At the the Bethe-Salpeter equation (on r2SCAN's bands, from G0W0's gap) level, AsBr₂Na₅Se₄ (Amm2) (gap: G0W0) shows a calculated photon energy of the first bright exciton (counted from G0W0's gap) of 3.05 eV.